## Bi7Ru16TaO48 (P-31m)
r2SCAN results
unit cell volume (Z = 1): 892.8 Å³

## InAl3N2As2 (P3m1)
PBEsol results
unit cell volume: 138.9 Å³
number of formula units Z: 1
volume per atom: 17.37 Å³